compound & space group & theory & result & experiment \\
\hline
Rb2KAgF6 & I4/m & r2SCAN meta-GGA & critical temperature for antiferromagnetic order 4.7 K; mean-field transition temperature TMF 6.6 K; Curie–Weiss θ -6.4 K; bandwidth of the spin-wave dispersion 1.8 meV & - \\
Sr2YCu2CrO8 & P4/mmm & r2SCAN meta-GGA & critical temperature for antiferromagnetic order 269 K; mean-field transition temperature TMF 425 K; Curie–Weiss θ -253 K; bandwidth of the spin-wave dispersion 479 meV; largest spin-wave velocity 86 km s⁻¹; spin-wave velocity along the slowest direction 28 km s⁻¹ & - \\
KNiIrF6 & Imma & r2SCAN+U & critical temperature for antiferromagnetic order 15 K; mean-field transition temperature TMF 32 K; Curie–Weiss θ -24 K; bandwidth of the spin-wave dispersion 9.4 meV; largest spin-wave velocity 4.3 km s⁻¹; spin-wave velocity along the slowest direction 1.5 km s⁻¹ & - \\
Na4AgVCl8 & Cmmm & r2SCAN+U+rVV10 & critical temperature for antiferromagnetic order 0.75 K; mean-field transition temperature TMF 1.2 K; Curie–Weiss θ -1.3 K; bandwidth of the spin-wave dispersion 0.37 meV; largest spin-wave velocity 0.27 km s⁻¹; spin-wave velocity along the slowest direction 0.10 km s⁻¹ & - \\
VNi2Pd & I4/mmm & r2SCAN meta-GGA & critical temperature for antiferromagnetic order 117 K; mean-field transition temperature TMF 160 K; bandwidth of the spin-wave dispersion 240 meV; largest spin-wave velocity 68 km s⁻¹ & - \\
ScZr2Fe & Immm & r2SCAN meta-GGA & critical temperature for antiferromagnetic order 303 K; mean-field transition temperature TMF 417 K; Curie–Weiss θ 120 K; bandwidth of the spin-wave dispersion 214 meV & - \\
ZnNiP2O7 & P-1 & r2SCAN+U & critical temperature for antiferromagnetic order 9.0 K; mean-field transition temperature TMF 17 K; Curie–Weiss θ -1.9 K; bandwidth of the spin-wave dispersion 6.3 meV; largest spin-wave velocity 1.7 km s⁻¹; spin-wave velocity along the slowest direction 0.58 km s⁻¹ & - \\
MgMnTe2 & P-4m2 & r2SCAN meta-GGA & critical temperature for antiferromagnetic order 122 K; mean-field transition temperature TMF 198 K; Curie–Weiss θ -202 K; bandwidth of the spin-wave dispersion 21 meV; largest spin-wave velocity 10 km s⁻¹; spin-wave velocity along the slowest direction 4.7 km s⁻¹ & - \\
TiF3 & Cmmm & r2SCAN+U & critical temperature for antiferromagnetic order 33 K; mean-field transition temperature TMF 67 K; Curie–Weiss θ -69 K; bandwidth of the spin-wave dispersion 35 meV; largest spin-wave velocity 19 km s⁻¹; spin-wave velocity along the slowest direction 5.4 km s⁻¹ & TiF3 (VF3 type, R-3c): Curie-Weiss temperature -10 K \\
KFeSe2 & C2/c & r2SCAN meta-GGA & critical temperature for antiferromagnetic order 354 K; mean-field transition temperature TMF 1790 K; Curie–Weiss θ -2040 K; bandwidth of the spin-wave dispersion 216 meV; largest spin-wave velocity 93 km s⁻¹; spin-wave velocity along the slowest direction 8.8 km s⁻¹ & Néel temperature 310 K (single crystal) \\
CaLaFeTaO6 & Pc & r2SCAN+U & critical temperature for antiferromagnetic order 13 K; mean-field transition temperature TMF 17 K; Curie–Weiss θ -18 K; bandwidth of the spin-wave dispersion 2.3 meV; largest spin-wave velocity 1.6 km s⁻¹ & - \\
LaMnCoP2 & I-4m2 & r2SCAN meta-GGA & critical temperature for antiferromagnetic order 246 K; mean-field transition temperature TMF 367 K; Curie–Weiss θ -781 K; bandwidth of the spin-wave dispersion 354 meV; largest spin-wave velocity 54 km s⁻¹ & - \\
double perovskite Ca2FeWO6 & P21/c & r2SCAN+U & critical temperature for antiferromagnetic order 18 K; mean-field transition temperature TMF 25 K; Curie–Weiss θ -30 K; bandwidth of the spin-wave dispersion 3.6 meV; largest spin-wave velocity 2.4 km s⁻¹; spin-wave velocity along the slowest direction 2.0 km s⁻¹ & - \\
C5H3CuN5O2 & C2/c & r2SCAN+rVV10 & critical temperature for antiferromagnetic order 11 K; mean-field transition temperature TMF 32 K; Curie–Weiss θ -1.4 K; bandwidth of the spin-wave dispersion 25 meV; largest spin-wave velocity 6.5 km s⁻¹; spin-wave velocity along the slowest direction 0.55 km s⁻¹ & - \\